First-principles data

compound  space group  method  result
Rb3TeO3F3  R3  r²SCAN  unit cell volume (hexagonal axes, Z = 3) 571.5 Å³; volume per atom 19.05 Å³
celestite (strontium sulfate)  -  r²SCAN  unit cell volume 308.2 Å³; number of atoms in the cell 24
Rb2LiVO4  Pc  r²SCAN+rVV10  unit cell volume (Z = 2) 256.3 Å³
YOsIrB2  C2/c  r²SCAN  unit cell volume (20 atoms) 291.8 Å³
monoclinic C₁₆H₁₈Au₂Cl₂S₂  P2₁/c, monoclinic  r²SCAN+rVV10  unit cell volume (Z = 2) 898.4 Å³
cubic Zn₃As₂ (zinc arsenide)  Ia3̄, cubic  PBE  unit cell volume 1697 Å³; number of atoms in the cell 80
ZrTi3Si4  Pmmm  PET-MAD-S 1.6 (machine-learned potential)  unit cell volume 123.6 Å³; number of atoms in the cell 8; volume per atom 15.45 Å³
tetragonal WRuNi₂Ge₂  P4mm, tetragonal  HISS  unit cell volume 78.91 Å³; number of atoms in the cell 6